{"compound": "tetragonal NaBH4", "space_group": "P4_2/nmc", "system": "valence-band holes", "method": "r²SCAN with spin–orbit coupling", "Seebeck coefficient S at room temperature and doping concentration 1e+18 cm⁻³ [μV/K]": 669, "Seebeck coefficient S at room temperature and doping concentration 1e+19 cm⁻³ [μV/K]": 471, "Seebeck coefficient S at room temperature and doping concentration 1e+20 cm⁻³ [μV/K]": 278, "Seebeck coefficient S at room temperature and doping concentration 1e+21 cm⁻³ [μV/K]": 119}
{"compound": "AlB3P2As2(11-20) surface", "space_group": "P3m1", "system": "6.7 Å thick layer", "method": "v2-sregTM", "E_vac − E_CBM [eV]": 4.33}
{"compound": "Hf6C2N3", "space_group": "P-31m", "method": "r2SCAN", "Vzz(Hf) [×10²¹ V/m²]": -8.93, "EFG asymmetry parameter η at the Hf site": 0.92, "magnitude of the Hf quadrupole coupling constant [MHz]": 727, "highest pure quadrupole resonance frequency of hafnium [MHz]": 142, "Vzz(C) [×10²¹ V/m²]": -0.68, "EFG asymmetry parameter η at the C site": 0.00}
{"compound": "hexagonal tungsten diselenide (0001)/titanium dioxide (110) [P4_2/mnm] interface", "method": "r²SCAN+rVV10 with HSE06 band edges", "valence-band offset (WSe2 minus TiO2) [eV]": 2.64, "conduction-band offset (WSe2 minus TiO2) [eV]": 0.682}